Computed values

Within r2SCAN, Cu3 Hf1 Si2 in C2/m, #12 is found to have a resistivity times mean free path along worst axis of 23.1 ×10⁻¹⁶ Ω m².
Within r2SCAN, BaIrAl2 in R-3m is found to have a resistivity times mean free path along worst axis of 53.3 ×10⁻¹⁶ Ω m².
La2Cu3Ga in Fmmm was studied in r2SCAN, where its resistivity times mean free path along worst axis equals 27.1 ×10⁻¹⁶ Ω m².
Within r2SCAN, Co1 Pt3 in Pmm2, #25 is found to have a resistivity times mean free path along worst axis of 9.19 ×10⁻¹⁶ Ω m² and a spin polarisation of current of 22 %.
Ce9 O20 Y1 in P-1, #2 was studied in r2SCAN, where its resistivity times mean free path along worst axis equals 44.8 ×10⁻¹⁶ Ω m².
Within r2SCAN, Ir1 Pd2 Pt6 in C2/m, #12 is found to have a resistivity times mean free path along worst axis of 5.93 ×10⁻¹⁶ Ω m² and a spin polarisation of current of 1 %.
As2 Bi3 Te1 Y6 in C2/m, #12 was studied in r2SCAN+rVV10, where its resistivity times mean free path along worst axis equals 50.0 ×10⁻¹⁶ Ω m².
Ca2Pd3Au9 in C222 was studied in r2SCAN, where its resistivity times mean free path along worst axis equals 34.4 ×10⁻¹⁶ Ω m².
ScRh6Ga5 in Cmmm was studied in r2SCAN, where its resistivity times mean free path along worst axis equals 21.9 ×10⁻¹⁶ Ω m².
Ga3 Sn1 Zn2 in Cmcm, #63 was studied in r2SCAN, where its resistivity times mean free path along worst axis equals 10.8 ×10⁻¹⁶ Ω m².
Nb1 Ti1 in P21/m, #11 was studied in r2SCAN, where its resistivity times mean free path along worst axis equals 17.4 ×10⁻¹⁶ Ω m² and its spin polarisation of current equals 8 %.
Pd3 Si4 Y2 Zn1 in P-4m2, #115 was studied in r2SCAN, where its resistivity times mean free path along worst axis equals 31.9 ×10⁻¹⁶ Ω m².